Simulation summary

orthorhombic HfRh₅ in Cmmm, no. 65, biaxial ε∥ = +1%, (001) plane | PET-OMAD-S (machine-learned potential) | energy relative to the unstrained structure 3.120 meV per atom | avg. in-plane stress (+ = tension) 3.469 GPa
hexagonal Mg₃Au in P6₃cm, no. 185 | r2SCAN | reflectance at a wavelength of 450 nm 72 % | reflectance at a wavelength of 550 nm 72 % | reflectance at a wavelength of 633 nm 70 % | reflectance at a wavelength of 650 nm 70 %
orthorhombic LiMgBi in Cmmm, no. 65 | r2SCAN | net spin moment 0.00 μB per atom
monoclinic K₃CeY₂S₆ in C2/m, no. 12 | r2SCAN+rVV10 | mean Bader basin volume V_Bader of K 20.8 Å3 | mean Bader basin volume V_Bader of Ce 20.3 Å3 | mean Bader basin volume V_Bader of Y 14.7 Å3 | mean Bader basin volume V_Bader of S 33.9 Å3
orthorhombic BaS₃(001) surface in P2₁2₁2, no. 18, terminated by S over S and BaS, from the bulk band edges | r2SCAN+rVV10 | surface electron affinity 4.47 eV
monoclinic Sr₂PtGe₂ in C2/m, no. 12 | r2SCAN | ε′(633 nm) 4.5 | imaginary part of the dielectric constant at a wavelength of 633 nm 9.6
triclinic C₂₀H₂₀N₄O₁₈Tb₂ in P1̄, no. 2 | HSE06 (remark: 4f levels left out) | calculated minimum direct band gap 4.10 eV
monoclinic TiCu₉ in C2/m, no. 12 | r2SCAN | mean Bader basin volume V_Bader of Ti 9.6 Å3 | mean Bader basin volume V_Bader of Cu 12.2 Å3
monoclinic Mn₂HfTe₄ in C2/m, no. 12 | r2SCAN+rVV10 | d(log moment)/d(log volume) 0.20 | incompressibility K 46.3 GPa
orthorhombic BaSr₂Pt in Cmcm, no. 63 | r2SCAN+rVV10 | ε′(633 nm) -5.3 | imaginary part of the dielectric constant at a wavelength of 633 nm 10
tetragonal LaAu₂ in I4₁/amd, no. 141 | r2SCAN | maximum ρλ over the transport axes 23.0 ×10⁻¹⁶ Ω m²
tetragonal BaCa₄Zn in P4/mmm, no. 123 | r2SCAN | formation energy -0.05 eV per atom
orthorhombic CsEr₂Ag₃Te₅ in Cmcm, no. 63 | r2SCAN+rVV10 shifted to the HSE06 gap | RI at 589 nm (along a) 3.42 | RI at 589 nm (along b) 3.37 | nc(589 nm) 3.58
bixbyite In₂O₃, Sn on the In site neighboring C on the O site | HSE06 | association energy for Fermi level at the conduction band minimum (isolated defects minus complex) 0.34 eV | association energy for neutral pair from neutral constituents (isolated defects minus complex) 0.34 eV
orthorhombic PtSn₄ in Ccce, no. 68, [010]–[001] shear strain: +1.5% | HSE06 | DOS within ~0.2 eV of EF 0.237 states/eV per atom | energy relative to the unstrained structure 0.519 meV per atom | τ 0.432 GPa
K2NiF4-type Sr₂MnO₄ | r2SCAN+U | energy above the hull (EAH) 0.0 meV per atom | density 5.45 g cm⁻³